{"compound": "IrTeI", "space_group": "P2_1/m", "method": "r2SCAN+rVV10", "volume of the conventional unit cell (Z = 2) [Å³]": 167.4}
{"compound": "W2MoSi6", "space_group": "C222", "method": "PET-OMat-S (machine-learned potential)", "cell volume V (18 atoms) [Å³]": 244.5}
{"compound": "Gd2ZrO5", "space_group": "Cmcm", "method": "r²SCAN", "unit cell volume [Å³]": 517.4, "number of formula units Z": 4}
{"compound": "IrNiGe", "space_group": "P4/nmm", "method": "r²SCAN", "unit cell volume [Å³]": 78.93, "number of formula units Z": 2}
{"compound": "copper indium telluride", "space_group": "Pm", "method": "rev-vdW-DF2", "volume of the unit cell (4 atoms) [Å³]": 113.0}
{"compound": "Ca3MgRh4N4", "space_group": "I4/mmm", "method": "HSE", "cell volume V (Z = 2) [Å³]": 367.6}
{"compound": "Pt2CuGa", "space_group": "P4/mmm", "method": "HSE", "volume of the conventional unit cell [Å³]": 56.04, "number of formula units Z": 1}
{"compound": "tungsten thiotetrachloride", "space_group": "P-1", "method": "r2SCAN+D3(BJ)-ATM", "conventional cell volume (Z = 2) [Å³]": 315.6, "volume per atom [Å³]": 26.30}
{"compound": "BaHfTe2", "space_group": "R-3", "method": "r²SCAN", "unit cell volume (hexagonal axes) [Å³]": 2649, "number of formula units Z": 18}
{"compound": "Lu2ZnIn", "space_group": "I4/mmm", "method": "BEEF-vdW", "cell volume V (8 atoms) [Å³]": 189.3, "volume per atom [Å³]": 23.67}
{"compound": "Pt2S3Se", "space_group": "Cm", "method": "r2SCAN+D3(BJ)+SOC", "unit cell volume [Å³]": 231.3, "number of formula units Z": 2}
{"compound": "CsTiTeSe", "space_group": "Pmm2", "method": "MACE-MPA-0 (machine-learned potential)", "unit cell volume (Z = 1) [Å³]": 165.8, "volume per atom [Å³]": 41.44}